Calculated properties

AgTiVO5 (silver titanium vanadium oxide) (Cc) by r²SCAN+rVV10 => unit cell volume 408.6 Å³, number of formula units Z 4
lead titanate (Imma) by PBEsol+U => cell volume 263.7 Å³, number of atoms in the cell 20
Zr2CSn MAX phase by PET-OMat-S (machine-learned potential) => unit cell volume (Z = 2) 145.6 Å³
Be12Cr intermetallic (I4/mmm) by PBEsol => unit cell volume (26 atoms) 213.4 Å³, volume per atom 8.207 Å³
RhTa3 intermetallic (Pm-3m) by r²SCAN => conventional cell volume (Z = 1) 68.24 Å³
AgCu2AsS4 (Pmn2_1) by PBEsol => unit cell volume 303.5 Å³, number of atoms in the cell 16
Ti4SnV2O15 (titanium tin vanadium oxide) (C2/c) by r²SCAN+U => unit cell volume 939.0 Å³, number of atoms in the cell 88
Bi4RhGe5O18 (Pm) by r²SCAN => volume of the conventional unit cell 417.2 Å³, number of formula units Z 1, volume per atom 14.90 Å³